Simulation summary

According to r2SCAN meta-GGA, zirconium tungstate (C2/c) has an average electron effective mass of 1.42 m₀.

According to r2SCAN meta-GGA, CaAl2Se2S2 (Cccm) has an ε_s of 10.3.

At the r2SCAN+rVV10 level, cubic ScPt3(100) deposited on rhombohedral RbDyS2(10-11) (remark: this method failed a lab check: work of separation) shows a W_sep of 1.12 J/m2.

At the r2SCAN and r2SCAN+rVV10 level, ordered Mg0.5Cd0.5Te (Cm) (remark: signs depend on the cell's orientation) shows a r11^el of 3.36 pm/V, a r42^el of -2.85 pm/V, a r23^el of -2.81 pm/V, a r31^el of -1.90 pm/V, a r53^el of -1.90 pm/V and a r21^el of -1.42 pm/V.

According to r2SCAN meta-GGA, ScPdIn2 (Cmcm) has a modulus of rigidity of 36.2 GPa, a modulus of elasticity in tension of 96.5 GPa, a transverse contraction ratio of 0.33, a ρ of 7.70 g/cc, a K of 97.3 GPa and an elastic anisotropy (universal index) of 1.6.

According to r2SCAN meta-GGA, scheelite-type CaMoO4 (I41/a) has a strongest infrared line wavenumber of 797 cm⁻¹, an intensity of the strongest infrared line of 2107 km/mol, a sum of IR intensities of 4529 km/mol and a highest infrared-active longitudinal optical mode frequency of 916 cm⁻¹.

At the r2SCAN meta-GGA level, Ba2GeO2S2 (P21/m) shows a compression modulus of 44 GPa.

At the PET-OMat-S (machine-learned potential) level, Ba2ZrMnO6 (Fm-3m) (remark: not the ground state; without LO-TO splitting) shows a highest-frequency Γ mode without LO–TO splitting of 688 cm⁻¹.

According to r2SCAN+U, FrCoF6 (P-1) has a DOS effective mass m_d* of the conduction band of 17 m₀, an effective DOS N_c (T = 300 K) of 1.8e+21 cm⁻³, a splitting between the lowest CB and the next like-spin CB of 0.07 eV, an effective mass of holes of 5.5 m₀, a hole DOS mass m_dh of 5.6 m₀ and an effective DOS N_v (T = 300 K) of 3.3e+20 cm⁻³.

At the r2SCAN meta-GGA level, ruthenium sesquisilicide (P2_1/c) shows a formation energy per atom of -0.61 eV/atom.

At the r2SCAN+rVV10 with HSE06 band edges level, P4bm Ba2TiSi2O8(100) on P6322 BaAl2O4(10-10) shows an E_v(Ba2TiSi2O8) - E_v(BaAl2O4) of -0.28 eV and an E_c(Ba2TiSi2O8) - E_c(BaAl2O4) of -0.05 eV.

At the r2SCAN+rVV10 level, GaPSe2S2 (P222) shows a ρ of 3.34 g/cc.

According to r2SCAN meta-GGA, Ag2CrO2(PO4) (C2/m) has an energy above the convex hull of 53 meV atom⁻¹, a crystal binding energy relative to isolated atoms of 4.53 eV/atom and a ρ of 5.37 g/cc.

At the r2SCAN meta-GGA level, InP4N7 (Pmn21) shows a distance between the nearest phosphorus and nitrogen atoms of 1.58 Å and a distance between the nearest indium and nitrogen atoms of 2.73 Å.

According to r2SCAN meta-GGA, Pd5SnP (P4/mmm) has a density of electronic states g(E) within roughly 0.2 eV on either side of the Fermi level of 0.449 states/eV per atom.

At the r2SCAN meta-GGA level, Sc5Co4Pt (P4/mmm) shows a volume scaling exponent of the magnetic moment of 1.98 and a K of 109 GPa.